Computed values

formula  symmetry  theory  L* (CIELAB colour)  CIE 1976 a* coordinate  CIE b*  CIELAB chroma
Pd₄SrSi₂  P4₂/mnm  r²SCAN  81  3  6  7
InHfAu₂  P4/mmm  r²SCAN  79  2  3  4
Au₅Sb  Cmmm  r²SCAN  88  -2  8  8
CaPdPtIn2  P4/nmm  r²SCAN  84  -2  12  12
Pd₅La₂Si  I4mm  r²SCAN  74  3  6  6
GaLu  Cmcm  r²SCAN  75  -2  7  8
BaIr2Ga2  I4/mmm  r²SCAN  76  -3  3  4
PtAgSe₄  Imma  r²SCAN+rVV10  73  -3  4  5
BiGe₅Te₄  I4/mmm  r²SCAN+rVV10  93  1  -1  1
Sc₃Y₂  R-3m  r²SCAN  75  2  4  4
AlMn₅Ta₄  P4/mmm  r²SCAN  79  1  1  1
Al₂Ga₄La₃  C2/m  r²SCAN  73  2  -3  4
Ag2Au3  P4/m  r²SCAN  92  -2  39  39
Mg2Al3B10  P6/mmm  r²SCAN  71  -2  -1  3
Na2PdH2  I4/mmm  r²SCAN  73  0.00  6  6
GaAu₃Ba  P4/nmm  r²SCAN  73  -1  -6  6
Ga₂IrRh  P4/mmm  r²SCAN  74  0.00  0.00  0.00
Ir₂Y₇Se₂  Imm2  r²SCAN  69  4  6  7
ZnAg₂Sr  Pnma  r²SCAN  86  1  4  4
LaRhAl2  Cmcm  r²SCAN  77  3  3  4
Sc₂AsS  R-3m  r²SCAN  60  -3  -4  5
Zr2IrSi2  Immm  r²SCAN  75  -2  4  4
MgAg4Sn  C2/m  r²SCAN  90  -1  4  4
Bi₂BaAs₂  R-3m  r²SCAN+rVV10  73  0.00  -2  2